DFT results

With DFT (PBEsol), we obtain for Cd4SeTe3 [Pmm2] a volume of the unit cell (8 atoms) of 260.5 Å³ and a volume per atom of 32.56 Å³.
Calculations on Ag2SeP [R-3m] with PET-OMAD-S (machine-learned potential) (remark: doubtful: it relaxed to a cell whose proportions differ from the given one's by over 8%) yield a conventional cell volume (hexagonal axes, Z = 3) of 219.0 Å³.
Calculations on Ga2O3 (gallia) [R3m] with BEEF-vdW yield a cell volume (hexagonal axes) of 161.0 Å³, a number of atoms in the cell of 15 and a volume per atom of 10.73 Å³.
With DFT (r2SCAN), we obtain for ZnHgSe2 [P4122] a cell volume V (16 atoms) of 441.8 Å³.
With DFT (r2SCAN), we obtain for CrF3 [R-3c] a unit cell volume (hexagonal axes) of 277.8 Å³ and a number of formula units Z of 6.
With DFT (r2SCAN), we obtain for AgFeS2 (silver iron disulfide) [I-42d] a cell volume V of 332.3 Å³, a number of formula units Z of 4 and a volume per atom of 20.77 Å³.
With DFT-LDA, we obtain for Bi2Zn2Sr [P-3m1] a unit cell volume (Z = 1) of 136.4 Å³.
With DFT (r2SCAN), we obtain for wolframite indium orthotantalate [P2/c] a cell volume V (12 atoms) of 145.1 Å³.
Calculations on PtIrGe2 [Pmn21] with DFT (r2SCAN) yield a volume of the conventional unit cell of 127.4 Å³ and a number of atoms in the cell of 8.
With SevenNet-l3i5 (machine-learned potential), we obtain for CsCl-type TaRu a conventional cell volume of 32.13 Å³, a number of atoms in the cell of 2 and a volume per atom of 16.07 Å³.
With DFT (r2SCAN), we obtain for AlCu3Ho3Si2 [P-62m] a cell volume of 162.0 Å³ and a number of atoms in the cell of 9.
Calculations on LiTiPtGa [F-43m] with MACE-MPA-0 (machine-learned potential) yield a unit cell volume (16 atoms) of 231.3 Å³.
With DFT (PBE), we obtain for In11Ni6Nd5 [Cmmm] a volume of the unit cell (Z = 2) of 952.6 Å³.
With DFT (r2SCAN), we obtain for Zn4TiHf5 [P4/mmm] a unit cell volume of 182.0 Å³ and a number of atoms in the cell of 10.
Calculations on MgAg2GeS4 [Pc] with DFT (r2SCAN) yield a unit cell volume of 358.7 Å³ and a number of formula units Z of 2.
Calculations on CdMg5SSe2Te3 [Cm] with DFT (PBE) yield a unit cell volume of 726.4 Å³ and a number of formula units Z of 2.
Calculations on Fe3MnN4 [R3m] with DFT (r2SCAN) yield a conventional cell volume (hexagonal axes) of 260.6 Å³, a number of atoms in the cell of 24 and a volume per atom of 10.86 Å³.
Calculations on Li3Pt12Co [P4/mmm] with DFT (PBEsol) yield a unit cell volume (16 atoms) of 224.0 Å³ and a volume per atom of 14.00 Å³.
Calculations on Pt2Pb4Sb2O13 [Imm2] with DFT (r2SCAN) yield a volume of the unit cell of 575.4 Å³ and a number of formula units Z of 2.
Calculations on CdZnTe2 [R3m] with Stillinger-Weber (force field) yield a unit cell volume (hexagonal axes) of 372.2 Å³ and a number of formula units Z of 3.
Calculations on VLiSe2 [R3m] with PET-OMAD-S+D3(BJ) (machine-learned potential) yield a unit cell volume (hexagonal axes, 12 atoms) of 185.9 Å³ and a volume per atom of 15.49 Å³.
Calculations on WBSe3 [P-3m1] with rev-vdW-DF2 yield a unit-cell volume (Z = 2) of 191.5 Å³ and a volume per atom of 19.15 Å³.
With hybrid DFT (HSE06), we obtain for NiV2O6 (nickel(II) metavanadate) [Amm2] a unit cell volume of 260.3 Å³ and a number of atoms in the cell of 18.
With DFT (r2SCAN), we obtain for SnTi6N3 [P63/mmc] a volume of the unit cell of 263.6 Å³ and a number of atoms in the cell of 20.
With r²SCAN+D4, we obtain for C7H12N2Cl2 [C2/m] a volume of the unit cell (92 atoms) of 935.6 Å³ and a volume per atom of 10.17 Å³.
Calculations on CdLi2Si [Fm-3m] with DFT (r2SCAN) yield a volume of the conventional unit cell (Z = 4) of 252.3 Å³.
With SevenNet-l3i5 (machine-learned potential), we obtain for SnNi2Ti [Fm-3m] a volume of the unit cell of 228.4 Å³ and a number of atoms in the cell of 16.
Calculations on SrMgIn4P4 [R-3m] with DFT (PBE) yield a conventional cell volume (hexagonal axes) of 755.4 Å³ and a number of atoms in the cell of 30.
Calculations on AlB2-type HfB2 [P6/mmm] with DFT (PBE) yield a conventional cell volume of 29.97 Å³ and a number of atoms in the cell of 3.
With hybrid DFT (HSE06), we obtain for Zr2CN4 [P-3m1] a unit cell volume (Z = 1) of 87.15 Å³.
With optB88-vdW, we obtain for delafossite silver indium oxide [R-3m] a unit cell volume (hexagonal axes, 12 atoms) of 181.6 Å³.
Calculations on Zn4SnSeTe4 [Cm] with DFT (PBEsol) yield a conventional cell volume of 520.9 Å³ and a number of atoms in the cell of 20.